NaSi<sub>2</sub>N<sub>3</sub> (space group No. 36), gap: HSE06, wavelength: 589, thickness: 500 / an independent-particle absorption spectrum (r²SCAN+rVV10, shifted to HSE06's gap) / computed optical absorption edge minus bandgap: 0.78 eV / n at 589 nm: 1.96 / refractive-index anisotropy at 589 nm: 0.057